{"compound": "yttrium oxyfluoride", "space_group": "P21/c", "system": "Zr-for-Y substitution, under the most favorable growth conditions for the defect", "method": "r2SCAN with HSE06 band edges", "formation energy in the +1 charge state with the Fermi level at the valence band maximum [eV]": -4.04, "formation energy in the -1 charge state with the Fermi level at the valence band maximum [eV]": 7.35, "formation energy in the -2 charge state with the Fermi level at the valence band maximum [eV]": 13.62, "formation energy in the -3 charge state with the Fermi level at the valence band maximum [eV]": 20.14}
{"compound": "ordered PbZr0.5Ti0.5O3", "space_group": "P4mm", "system": "Pb-site vacancy, under the most favorable growth conditions for the defect", "method": "r2SCAN with HSE06 band edges", "remark": "further charges may be stable", "formation energy in the 0 charge state with the Fermi level at the valence band maximum [eV]": 3.60, "formation energy in the -2 charge state with the Fermi level at the valence band maximum [eV]": 3.90}